| Compound | Space group | Method | Maximum ρλ over the transport axes [×10⁻¹⁶ Ω m²] |
|---|---|---|---|
| Y2Ag15Zn2 | R-3m | DFT (r2SCAN) | 15.4 |